Calculated properties

BaGe3Te4 in Pm by r2SCAN-L -> calculated E$_{g}$ (direct) 0.790 eV
WAlO4 in Cmmm, (100) surface, 15.9 Å film by r2SCAN -> electronic density of states near the Fermi level (within about 0.2 eV) 0.099 states/eV per atom
Pb$_{4}$SSe$_{2}$Te in P4/mmm, -1% biaxial strain in the (001) plane by r2SCAN -> min. optical phonon freq. at Γ (imag. as negative) -57.40 cm-1
ZrScGe$_{2}$ in P2/c by r2SCAN -> resistivity–mean free path product along the worst axis 44.9 ×10⁻¹⁶ Ω m²